Within r2SCAN+U, CeNbO4 (space group #88) is found to have a cell volume of 332.4 Å³, a number of atoms in the cell of 24 and a volume per atom of 13.85 Å³. wurtzite HgTe (space group #186) was studied in SCAN, where its unit cell volume equals 136.3 Å³ and its number of formula units Z equals 2. Within DFT (PBEsol), Ag5F13Ti2 (space group #12) is found to have a unit cell volume of 536.6 Å³, a number of atoms in the cell of 40 and a volume per atom of 13.41 Å³. Within DFT (LDA), I6TeTl2 (space group #225) is found to have a cell volume V (36 atoms) of 1359 Å³. Within DFT (r2SCAN), Ir3Ru (space group #139) is found to have a unit cell volume (8 atoms) of 112.1 Å³. AcO4Ta (space group #36) was studied in hybrid DFT (HSE06), where its cell volume V (24 atoms) equals 340.8 Å³ and its volume per atom equals 14.20 Å³. Within DFT (r2SCAN), KLiCdO2 (space group C2/m) is found to have a unit cell volume (Z = 4) of 305.0 Å³. SrMgPtZn2 (space group Imm2) was studied in DFT (r2SCAN), where its unit cell volume (10 atoms) equals 211.6 Å³. Within hybrid DFT (HSE06), Ba3GeO9Sn2 (space group #164) is found to have a unit cell volume (Z = 1) of 198.4 Å³. CaLaPTe (space group R3m) was studied in DFT (r2SCAN), where its volume of the unit cell (hexagonal axes, 12 atoms) equals 361.8 Å³. C10H8Br2N2Zn (space group #2) was studied in r2SCAN+rVV10, where its volume of the unit cell (Z = 2) equals 553.8 Å³. O6Sr2TiZr (space group #123) was studied in RPBE, where its cell volume V equals 137.0 Å³ and its number of formula units Z equals 1. Within DFT (r2SCAN), PdSn (space group #194) is found to have a cell volume V (4 atoms) of 80.48 Å³ and a volume per atom of 20.12 Å³. Within hybrid DFT (HSE06), AlIr2Ti (space group #225) is found to have a volume of the conventional unit cell (16 atoms) of 226.6 Å³ and a volume per atom of 14.16 Å³. Ag3AuSe2 (space group #155) was studied in PET-OMAD-S (machine-learned potential), where its volume of the conventional unit cell (hexagonal axes, Z = 3) equals 383.6 Å³. Cr2PdCu (space group P4/mmm) was studied in DFT (PBEsol), where its unit cell volume (Z = 1) equals 50.24 Å³.